Computed values

Nb4W4Mo3 (C2/m) by r2SCAN meta-GGA → distance to the convex hull 37 meV atom⁻¹, cohesive energy E_c 6.84 eV/atom, electronic DOS g(E_F) 0.44 per eV per atom, bare linear specific-heat coefficient γ_b 11.4 mJ/(mol K²), crystallographic density D_x 12.79 g cm⁻³, formation energy with SOC -0.057 eV/atom
Nb5V2Mo5 (C2/m, monoclinic) by r2SCAN meta-GGA → distance to the convex hull 54 meV atom⁻¹, cohesive energy E_c 5.87 eV/atom, electronic DOS g(E_F) 0.72 per eV per atom, bare linear specific-heat coefficient γ_b 20.5 mJ/(mol K²), crystallographic density D_x 8.98 g cm⁻³
Sr4Ga2Bi5 (P2/m, monoclinic) by r2SCAN+rVV10 → distance to the convex hull 85 meV atom⁻¹, cohesive energy E_c 3.12 eV/atom, electronic DOS g(E_F) 0.37 per eV per atom, bare linear specific-heat coefficient γ_b 9.5 mJ/(mol K²), crystallographic density D_x 7.05 g cm⁻³, formation energy with SOC -0.703 eV/atom
Sr2CaIr (Pnma, orthorhombic) by r2SCAN meta-GGA → distance to the convex hull 37 meV atom⁻¹, cohesive energy E_c 3.42 eV/atom, electronic DOS g(E_F) 0.48 per eV per atom, bare linear specific-heat coefficient γ_b 4.56 mJ/(mol K²), crystallographic density D_x 5.03 g cm⁻³, formation energy with SOC -0.197 eV/atom